Calculated properties

Calculations on BiCdO2Cl (P21/m) with r2SCAN+rVV10 yield a conventional cell volume (10 atoms) of 185.3 Å³.
With vdW-DF2, we obtain for Hf3Ge2 (P4/mbm) a conventional cell volume (10 atoms) of 201.5 Å³ and a volume per atom of 20.15 Å³.
Calculations on ZrTi3S8 (R-3m) with r2SCAN+D3(BJ) yield a conventional cell volume (hexagonal axes) of 742.6 Å³ and a number of formula units Z of 3.
With r2SCAN+rVV10, we obtain for In5AtBr4 (C2/m) a conventional cell volume of 675.8 Å³ and a number of atoms in the cell of 20.
Calculations on Cs2SnBrCl3I2 (Fmm2) with r2SCAN yield a conventional cell volume of 1361 Å³ and a number of formula units Z of 4.
Calculations on Sc3C (R-3c) with SevenNet-l3i5 (machine-learned potential) yield a conventional cell volume (hexagonal axes, Z = 6) of 459.4 Å³ and a volume per atom of 19.14 Å³.
With PBEsol, we obtain for Fe2RuMn3Ni2 (R3m) (remark: doubtful) a conventional cell volume (hexagonal axes, 24 atoms) of 261.3 Å³ and a volume per atom of 10.89 Å³.
Calculations on MgZn2As2P4 (P-42m) with PET-MAD-S 1.6 (machine-learned potential) yield a conventional cell volume (9 atoms) of 185.4 Å³.
With r2SCAN, we obtain for Fe3CoPdNi3 (Pmm2) a conventional cell volume (Z = 1) of 93.61 Å³ and a volume per atom of 11.70 Å³.
Calculations on rock-salt GeSe with PBEsol yield a conventional cell volume of 171.4 Å³ and a number of atoms in the cell of 8.
Calculations on A15 Ta with MACE-MPA-0 (machine-learned potential) yield a conventional cell volume (8 atoms) of 149.5 Å³ and a volume per atom of 18.68 Å³.
With PET-OMat-S (machine-learned potential), we obtain for CdHg3ZnTe5 (R3m) a conventional cell volume (hexagonal axes) of 1060 Å³ and a number of formula units Z of 3.
With r2SCAN, we obtain for SrCaAlAsO6 (Cm) a conventional cell volume (20 atoms) of 208.4 Å³.
Calculations on BaCrMoO6 (Cm) with PBEsol yield a conventional cell volume (Z = 2) of 331.9 Å³.
Calculations on CdAsTe3 (C2/m) with PBE+D3(BJ) yield a conventional cell volume (20 atoms) of 618.7 Å³.
Calculations on Sc4Hf4SnC6 (P2/m) with r2SCAN yield a conventional cell volume of 238.9 Å³ and a number of formula units Z of 1.